Calculated properties

Crystal, Space group, Functional, Result
Ga2TeS, P3m1, vdW-DF-cx, total magnetic moment 0.00 μB/formula unit
CuP2CrSe6, C2, r2SCAN+rVV10, magnetic moment 3.0 μB per formula unit